First-principles data

formula & space group & functional & remark & result \\
\hline
trigonal ScRuN & No. 143 & DFT-r2SCAN & - & magnetic moment per formula unit 0.00 μB \\
TmBi2O4Br & P4/mmm & PBEsol+U & doubtful: the run may have ended in a false, metastable or unconverged electronic or spin state; other calculations of this phase find no net moment & total spin moment 1.98 μB per formula unit \\
orthorhombic Na$_2$Ca$_3$AuSb$_3$ & No. 38 & LAK & - & magnetic moment per formula unit 0.00 μB \\
tetragonal TiFe$_2$AlO$_6$ & No. 123 & DFT-r2SCAN & another spin order may be lower & net magnetic moment 7.75 μB per formula unit \\
tetragonal Cr$_5$B$_4$ & No. 131 & DFT-r2SCAN & the magnetic order is undecided & total spin moment 0.75 μB/formula unit \\
triclinic Fe$_3$TiO$_6$ & No. 1 & r2SCAN+U & - & magnetic moment 5.0 μB/formula unit \\
orthorhombic Y$_3$AlC$_3$ & No. 51 & r2SCAN+rVV10 & - & total spin moment 0.00 μB/formula unit \\
rhombohedral CaY$_2$Te$_4$ & No. 166 & r2SCAN+rVV10 & - & net moment 0.00 μB per formula unit \\
trigonal SrAlTcO$_6$ & No. 149 & DFT-r2SCAN & - & net moment 0.00 μB per formula unit \\
orthorhombic TiMnSi$_2$ & No. 55 & DFT-r2SCAN & - & total magnetic moment per formula unit 0.00 μB \\
LiMg2InS4 & I-4 & r2SCAN+rVV10 & - & total spin moment 0.00 μB/formula unit \\
tetragonal La$_2$VCrO$_6$ & No. 123 & DFT-PBEsol & another spin order may be lower & magnetic moment 4.56 μB per formula unit \\
cubic Gd$_3$ScC & No. 221 & DFT-r2SCAN & another spin order may be lower & total spin moment per formula unit 24.03 μB \\
β-FeP4 & C2/c & DFT-PBE & - & magnetic moment per formula unit 0.00 μB \\
cubic Eu$_2$AlTaO$_6$ & No. 225 & DFT-PBE & - & magnetic moment 14.0 μB/formula unit \\
hexagonal LiFeO$_2$ & No. 187 & r2SCAN+U & - & total spin moment 0.00 μB/formula unit \\
Cs2RuCl6 (cesium ruthenium chloride) & Fm-3m, No. 225 & BLYP & other calculations of this phase find no net moment & magnetic moment 2.00 μB/formula unit \\
Zn4Si & I4/m & DFT-r2SCAN & - & net moment 0.00 μB per formula unit \\
monoclinic Cu$_5$Sn$_2$S$_7$ & No. 5 & DFT-r2SCAN & - & magnetic moment 0.00 μB/formula unit \\
orthorhombic V$_2$I$_5$Br & No. 59 & r2SCAN+rVV10 & the magnetic order is undecided & net moment 4.0 μB/formula unit \\
orthorhombic Yb$_2$MoN$_4$ & No. 70 & DFT-r2SCAN & the magnetic order is undecided & magnetic moment 0.00 μB per formula unit \\
monoclinic Mg$_2$Al$_2$O$_5$ & No. 12 & DFT-HSE06 & - & magnetic moment 0.00 μB/formula unit \\
tetragonal Co$_4$Cu$_5$ & No. 139 & DFT-HSE06 & another spin order may be lower & magnetic moment 7.90 μB per formula unit \\
tetragonal CoSi$_2$ & No. 123 & SCAN & other calculations of this phase find no net moment & total spin moment per formula unit 0.51 μB \\